Simulation summary

At the PBEsol level, Al$_2$CuPtNi$_2$ (P$\bar{4}$m2) shows a unit cell volume (Z = 1) of 90.03 Å³ and a volume per atom of 15.01 Å³.
According to PBEsol, Sn3Ge5Se2Te6 (Cm) has a unit-cell volume (32 atoms) of 859.2 Å³.
According to PET-OMat-S (machine-learned potential), MoNbN$_2$ (P$\bar{6}$) has a cell volume of 135.1 Å³, a number of formula units Z of 3 and a volume per atom of 11.26 Å³.
According to r²SCAN, MoTiC$_2$ (R$\bar{3}$m) has a volume of the conventional unit cell (hexagonal axes) of 122.0 Å³, a number of atoms in the cell of 12 and a volume per atom of 10.17 Å³.
According to PBEsol, Lu$_3$Si$_7$ (Cmmm) has a cell volume V of 339.3 Å³ and a number of atoms in the cell of 20.
According to r²SCAN, Ag2PbS3 (Cc) has a unit cell volume of 608.4 Å³ and a number of atoms in the cell of 24.
At the rev-vdW-DF2 level, MnBr$_2$ (C2/m) shows a unit-cell volume of 157.2 Å³, a number of atoms in the cell of 6 and a volume per atom of 26.20 Å³.
According to PBEsol, Al$_2$AuPdCa (Fmm2) has a unit cell volume (20 atoms) of 386.1 Å³.
At the OFR2 level, NaSbTe$_2$ (R3m) shows a volume of the unit cell (hexagonal axes) of 375.3 Å³ and a number of atoms in the cell of 12.
At the MACE-MPA-0+D3(BJ) (machine-learned potential) level, gamma-SeO$_2$ (Pmc2$_1$) shows a volume of the conventional unit cell (24 atoms) of 346.0 Å³.
According to r²SCAN, BiCs$_3$ (P6$_3$/mmc) has a unit cell volume (Z = 2) of 439.7 Å³.
According to r²SCAN, In$_4$Zn$_2$La$_3$ (C2/m) has a cell volume V (18 atoms) of 485.5 Å³.
At the r²SCAN level, Ni$_8$RhIrW$_2$ (P$\bar{4}$m2) shows a unit-cell volume of 139.7 Å³ and a number of formula units Z of 1.
At the PBEsol level, IrPSe (P2$_1$3) shows a unit cell volume (Z = 4) of 195.1 Å³.
According to r²SCAN, InRhY$_2$ (P4/mmm) has a unit cell volume (4 atoms) of 93.48 Å³.
At the r2SCAN+rVV10 level, Ta$_2$S (P4/nmm) shows a conventional cell volume (Z = 2) of 101.4 Å³.
At the PET-OMAD-S (machine-learned potential) level, Nb2MoN3 (P-3m1) shows a cell volume of 61.83 Å³ and a number of formula units Z of 1.
At the r2SCAN+rVV10 level, AlGaY (P$\bar{6}$m2) shows a volume of the conventional unit cell of 63.48 Å³ and a number of atoms in the cell of 3.
At the r²SCAN level, PdP2 (Cmmm) shows a unit cell volume of 105.8 Å³ and a number of atoms in the cell of 6.
At the PBEsol level, Cd$_2$ZnTe$_3$ (Cmc2$_1$) shows a cell volume V (24 atoms) of 766.0 Å³ and a volume per atom of 31.92 Å³.
According to HSE06, MgPt3 (Fmmm) has a cell volume V of 245.0 Å³ and a number of atoms in the cell of 16.
According to r²SCAN, Lu3Co11B4 (P6/mmm) has a cell volume V of 206.6 Å³ and a number of formula units Z of 1.
At the r²SCAN level, KFeC$_3$N$_3$ (R3m) shows a unit cell volume (hexagonal axes, 24 atoms) of 369.1 Å³.
At the N12 level, Au9AlSn2 (P4/mmm) shows a cell volume V (Z = 1) of 217.3 Å³ and a volume per atom of 18.11 Å³.